DFT results

tetragonal zirconium nitride (Zr2N) in P4_2/mnm; rev-vdW-DF2; min. optical phonon freq. at Γ (imag. as negative): 44.10 cm⁻¹
hexagonal tantalum ruthenium carbide (Ta2RuC) in P6_3/mmc, at a pressure of 15 GPa; LDA; density of states N(E) averaged over approximately E_F ± 0.2 eV: 0.531 states/eV per atom